According to DFT-LDA, fcc Pt has a unit cell volume of 59.13 Å³ and a number of atoms in the cell of 4.